First-principles data

Task: estimate the r2SCAN with HSE06's shift result for amorphous SnO₂-In₂O₃-Ga₂O₃ (molar ratio 58.2:24.1:17.7) (remark: a learned potential made the glass).
Answer: refractive index at 633 nm 2.058